Computed values

| Crystal | Space group | Method | Result |
|---|---|---|---|
| Co6Sn2B | Fm-3m | DFT-r2SCAN | unit-cell volume (36 atoms) 425.9 Å³; volume per atom 11.83 Å³ |
| WMo3Se8 | Cm | rev-vdW-DF2 | volume of the unit cell (24 atoms) 493.2 Å³ |
| InTa3 | P4/mmm | vdW-DF3-opt1 | unit cell volume (4 atoms) 74.13 Å³; volume per atom 18.53 Å³ |
| SrMg2Au2Si2 | R-3m | DFT-r2SCAN | unit cell volume (hexagonal axes) 433.8 Å³; number of atoms in the cell 21 |
| ordered CaSe0.5S0.5 | R-3m | DFT-HSE06 | unit cell volume (hexagonal axes, 12 atoms) 295.6 Å³; volume per atom 24.63 Å³ |
| GaIn3Sb4 | P3m1 | DFT-PBEsol | unit-cell volume 265.0 Å³; number of formula units Z 1 |
| GaIn4As4Sb | Imm2 | DFT-PBEsol | conventional cell volume 565.2 Å³; number of formula units Z 2 |
| Sr2TaVO6 | I4/mmm | r2SCAN+U | unit cell volume 500.4 Å³; number of formula units Z 4 |
| RbPO3 | P2_1/c | DFT-r2SCAN | conventional cell volume 331.8 Å³; number of atoms in the cell 20; volume per atom 16.59 Å³ |
| half-Heusler BiPdY | - | PET-MAD-S 1.6 (machine-learned potential) | unit-cell volume 298.7 Å³; number of formula units Z 4 |
| GaIn5Co8Cu2 | I4/mmm | SevenNet-0 (machine-learned potential) | unit-cell volume 451.0 Å³; number of atoms in the cell 32 |
| NaFrS | Cmcm | PET-MAD-S 1.6+D3(BJ) (machine-learned potential) | unit-cell volume 417.9 Å³; number of atoms in the cell 12 |
| TiS2 | P6_3mc | rev-vdW-DF2 | conventional cell volume (Z = 2) 114.9 Å³; volume per atom 19.14 Å³ |
| GaCuTeSe | I2_12_12_1 | r2SCAN+rVV10 | unit cell volume (48 atoms) 1160 Å³ |
| TiBaO3 | Cmc2_1 | r2SCAN+rVV10 | cell volume V 789.0 Å³; number of atoms in the cell 60; volume per atom 13.15 Å³ |
| RuInSr2O6 | P2_1/c | DFT-r2SCAN | unit-cell volume 260.6 Å³; number of atoms in the cell 20; volume per atom 13.03 Å³ |
| SnCa3 | P6_3/mmc | DFT-PBEsol | unit cell volume 240.9 Å³; number of atoms in the cell 8 |
| Ti4C2Te3Se | Amm2 | optB88-vdW | volume of the conventional unit cell (20 atoms) 452.3 Å³ |
| In2K2Rb4O5 | C2/m | DFT-r2SCAN | volume of the unit cell (26 atoms) 570.2 Å³ |
| PbCd3Se4 | Pmmm | r2SCAN+SOC | volume of the unit cell (Z = 1) 196.2 Å³ |
| Cu4Si2SeS5 | Cm | DFT-HSE06 | conventional cell volume 440.1 Å³; number of formula units Z 2 |
| In2SiF6 | P-3m1 | DFT-r2SCAN | unit-cell volume (9 atoms) 139.2 Å³ |
| ordered Ge0.5Sn0.5S | C2/m | DFT (LDA) | volume of the unit cell (16 atoms) 334.2 Å³ |
| Zn2BeSeTe2 | P3m1 | DFT-HSE06 | volume of the conventional unit cell 148.6 Å³; number of formula units Z 1; volume per atom 24.77 Å³ |